At the HSE level, N at the Se position (N_Se) in ordered GeSe0.75S0.25 (space group P-1) (site multiplicity 2, Wyckoff letter i, coordinates 0.3, 0.81, 0.85) (remark: further charges may be stable) shows a charge-state transition level (0/-) referenced to the VBM of 0.11 eV and a charge-state transition level (0/-) under the CBM of 1.35 eV.

At the r2SCAN with spin–orbit coupling level, p-type carriers in chalcopyrite-type SnZnSb2 (remark: The undoped crystal's own electrons and holes change the coefficient by 10 μV/K or more up to 10¹⁸ per cm³ at 300 K, up to 10¹⁹ at 600 K and up to 10²⁰ at 900 K, and the second set's often at heavier doping and lower temperature too. Those values, of which some even have their sign reversed, hang on the gap, and on giving electrons and holes the same relaxation time. r2SCAN usually makes a gap too narrow) shows a maximum power factor divided by relaxation time at room temperature of 3.7 ×10¹⁰ W/(m K² s), a maximum power factor divided by relaxation time at 600 K of 14 ×10¹⁰ W/(m K² s) and a maximum power factor divided by relaxation time at 900 K of 30 ×10¹⁰ W/(m K² s).

At the r2SCAN+rVV10 with HSE06 band edges level, ZrNi3 (10-10) on an InGaP2 (100) [zincblende (110)] substrate (remark: this method failed a lab check: a barrier's change between two metals on one substrate) shows an electron barrier height of 0.70 eV and a hole barrier height of 1.08 eV.

At the optB88-vdW level, Mg6SiAl (space group P4/mmm) shows an enthalpy of formation of 0.0 eV/atom.

At the r2SCAN with spin–orbit coupling level, p-type carriers in sillenite Bi12SiO20 shows a Seebeck coefficient (1e+18 cm⁻³ doping, 900 K) of 769 μV/K, a Seebeck coefficient (1e+19 cm⁻³ doping, 900 K) of 570 μV/K, a Seebeck coefficient (1e+20 cm⁻³ doping, 900 K) of 373 μV/K and a Seebeck coefficient (1e+21 cm⁻³ doping, 900 K) of 179 μV/K.

At the r2SCAN+rVV10 shifted to the HSE06 gap level, KH2Br (space group Pmmn) shows a static index of refraction (electronic only) of 1.54, an electronic contribution to the dielectric constant of 2.38, a n(589 nm) of 1.56, a birefringence Δn at long wavelengths of 0.034, a Δn(589 nm) of 0.034 and an Abbe number of 39.

At the PBE0 level, the N–Ca complex (N_O–Ca_La) in rhombohedral AlLaO3 (space group R-3c) shows a pairing energy (energy released on pairing) for (Ca_La-N_O)^{4+} formed from Ca_La^{0} + N_O^{4+} of 2.19 eV, a pairing energy (energy released on pairing) for (Ca_La-N_O)^{3+} formed from Ca_La^{-} + N_O^{4+} of 1.86 eV, a pairing energy (energy released on pairing) for (Ca_La-N_O)^{2+} formed from Ca_La^{-} + N_O^{3+} of 0.95 eV, a pairing energy (energy released on pairing) for (Ca_La-N_O)^{-} formed from Ca_La^{-} + N_O^{0} of 0.03 eV and a pairing energy (energy released on pairing) for (Ca_La-N_O)^{2-} formed from Ca_La^{-} + N_O^{-} of -0.21 eV.

At the r2SCAN+rVV10 level, C6H7BrN2O2 (space group Fdd2) shows an effective hole mass parallel to b of 4.5 m0, a mh* along a of 6.4 m0 and an effective mass of holes in the c direction of 10 m0.

According to r2SCAN with HSE06 band edges, a Sn vacancy defect (Vac_Sn) in Sn2TiO4 (space group P4_2/mbc) (defect formation energy minimized over growth conditions) (remark: further charges may be stable) has a formation energy with the Fermi level at midgap of 1.33 eV.

According to r2SCAN+rVV10, BaLaSe2 (space group R-3m) has a ⟨q_Bader⟩(Ba) of 1.29 e, a ⟨q_Bader⟩(La) of 1.67 e and a ⟨q_Bader⟩(Se) of -1.48 e.

According to r²SCAN, GaRh4Ni4 (space group I4/mmm) has an elastic stiffness C11 of 374 GPa, an elastic stiffness C12 of 105 GPa, an elastic stiffness C13 of 161 GPa, an elastic stiffness C33 of 303 GPa, an elastic stiffness C44 of 123 GPa and an elastic stiffness C66 of 50.6 GPa.

According to r2SCAN+rVV10, AgB (space group R-3m) has a ρ0 × λ (∥ c) of 16.51 10⁻¹⁶ Ω m².

At the HSE level, IrGaSr2O6 (space group C2/m) shows a computed VBM–CBM gap of 0.9 eV.

According to r2SCAN+U, Np2Ac5O12 (space group P1) has an energy above the convex hull of 72 meV/atom and a crystal density of 8.57 g/cm^3.

At the HSE level, SnMg2GeN4 (space group Pmn2_1) shows a lowest optical phonon frequency at Γ (imaginary shown as negative) of 109.5 cm^-1.

At the r²SCAN level, CoMnScSi2 (space group I-4m2) shows an ε1 at 633 nm of 1.6 and an imaginary part of the dielectric constant at a wavelength of 633 nm of 18.

At the r2SCAN+rVV10 level, a rhombohedral BaTiO3 (11-20)/PbS (100) junction shows a work of interfacial separation of 0.527 J m⁻², a shortest film–substrate distance of 2.42 angstrom and an interfacial dipole of -0.0228 eV.

At the r²SCAN level, Cu3Ag (space group R-3m) shows a ⟨q_Bader⟩(Cu) of 0.02 e and a ⟨q_Bader⟩(Ag) of -0.06 e.

According to r2SCAN+rVV10, ErHBr2 (space group R3m) has a hole effective mass in the ab plane of 1.6 m0 and an effective mass of holes in the c direction of 0.85 m0.

At the r2SCAN+rVV10 level, anti-Th3P4-type La4Sb3 shows an ε1 at 633 nm of 3.6 and an imaginary part of the dielectric constant at a wavelength of 633 nm of 6.7.

At the r²SCAN level, Nb3S4 (space group C2/m) shows an elastic stiffness C11 of 176 GPa, an elastic stiffness C12 of 62.4 GPa, an elastic stiffness C13 of 75.3 GPa, an elastic stiffness C22 of 205 GPa, an elastic stiffness C23 of 63.2 GPa and an elastic stiffness C33 of 217 GPa.

At the r²SCAN level, IrNi6Ca3B2 (space group R-3m) shows an interband contribution to ε2 at 3 eV of 9.5 and an interband contribution to ε2 at 5 eV of 8.1.

At the PET-OMAD-S (machine-learned potential) level, BiCu2Ca2Sb (space group P-4m2) (m/n superlattice, m = 1, n = 1) shows an arithmetic mean of the Voigt and Reuss shear moduli of 37.52 GPa, an E_VRH of 92.19 GPa, a Voigt-Reuss-Hill Poisson ratio ν_VRH of 0.229, a polycrystalline longitudinal sound velocity of 4.054 km s⁻¹, a transverse sound velocity vt of the polycrystalline aggregate of 2.405 km s⁻¹ and a Debye temperature (elastic) of 279.0 K.

According to r²SCAN, SnFe2MnC (space group C2/m) has a DOS at the Fermi level (SOC included) of 0.29 per eV per atom.